DFT results

trigonal Mg$_{3}$B$_{4}$O (P3m1)
functional: r2SCAN with the coupling to phonons
linear specific heat coefficient at the r2SCAN level: 6.74 mJ/(mol K²)

Ta5W11 (Pm)
functional: r2SCAN with the coupling to phonons
linear specific heat coefficient at the r2SCAN level: 16.15 mJ/(mol K²)

hexagonal W$_{2}$ScC$_{3}$ (P6$_{3}$/mmc)
functional: r2SCAN with the coupling to phonons
linear specific heat coefficient at the r2SCAN level: 10.38 mJ/(mol K²)

orthorhombic AgPt$_{2}$Ra$_{2}$ (Immm)
functional: r2SCAN with the coupling to phonons
linear specific heat coefficient at the r2SCAN level: 4.72 mJ/(mol K²)

Dy2 Ga3 Pd1 (Cm, no. 8)
functional: r2SCAN with the coupling to phonons
linear specific heat coefficient at the r2SCAN level: 7.68 mJ/(mol K²)